Simulation summary

DFT-r2SCAN gives CuKPaS$_3$ (space group Cmcm) a total magnetic moment per atom of 0.0 Bohr magnetons per atom.
r2SCAN+rVV10 gives AsO$_2$Tl (space group Pbcm) a total magnetic moment per atom of 0.0 Bohr magnetons per atom.
DFT-r2SCAN gives O$_6$PtRa$_2$Y (space group Fm$\bar{3}$m) a total magnetic moment per atom of 0.1 Bohr magnetons per atom.
DFT-r2SCAN gives TiW (space group Pmma) a total magnetic moment per atom of 0.0 Bohr magnetons per atom.
DFT-r2SCAN gives RuTa$_4$Te$_4$ (space group C2/c) a total magnetic moment per atom of 0.0 Bohr magnetons per atom.
DFT (LDA) predicts that Hf$_2$N$_4$VZr (space group Pmmm) (pressurized to 3 GPa) has a total magnetic moment per atom of 0.0 Bohr magnetons per atom.
r2SCAN+U+rVV10 gives Cl$_6$KNpV (space group P$\bar{3}$1c) a total magnetic moment per atom of 0.0 Bohr magnetons per atom.
DFT-r2SCAN gives Sc3Co (space group P212121) a total magnetic moment per atom of 0.0 Bohr magnetons per atom.